DFT results

When KGaGeSeS3 (P1) is calculated with r2SCAN meta-GGA, the cell volume V (7 atoms) is 188.5 Å³ and the volume per atom is 26.92 Å³.
We ran r2SCAN meta-GGA on LaNiGa intermetallic (P21/c) and found that its cell volume V is 249.1 Å³, its number of formula units Z is 4 and its volume per atom is 20.76 Å³.
We ran MACE-MPA-0 (machine-learned potential) on Au3NiSn4 intermetallic (P-3m1) and found that its cell volume V is 177.0 Å³ and its number of formula units Z is 1.
We ran DFT (PBEsol) on Sc2InAlN4 (P3m1) and found that its cell volume V is 108.1 Å³ and its number of formula units Z is 1.
We ran SevenNet-0 (machine-learned potential) on PbBi (P4/mmm) and found that its cell volume V (2 atoms) is 63.91 Å³ and its volume per atom is 31.96 Å³.
When Co5Ni4CuAg2 (Cm) is calculated with r2SCAN meta-GGA, the cell volume V (24 atoms) is 285.6 Å³.
When ordered GaP0.5As0.5 (Pmc21) is calculated with MACE-MPA-0 (machine-learned potential), the cell volume V is 178.5 Å³, the number of atoms in the cell is 8 and the volume per atom is 22.32 Å³.
We ran r2SCAN+U on SrCu2(BO3)2 (I-42m) and found that its cell volume V (44 atoms) is 540.3 Å³.
We ran DFT (PBEsol) on Magnéli phase V5O9 and found that its cell volume V is 274.7 Å³ and its number of formula units Z is 2.
We ran r2SCAN meta-GGA on WRu3 intermetallic (P-6m2) and found that its cell volume V is 56.48 Å³ and its number of formula units Z is 1.
When W2RuPt (P4/mmm) is calculated with DFT (PBEsol), the cell volume V (4 atoms) is 59.04 Å³.
We ran r2SCAN+U on LiMnO2 (lithium manganese oxide) (Pnma) and found that its cell volume V (Z = 4) is 145.8 Å³.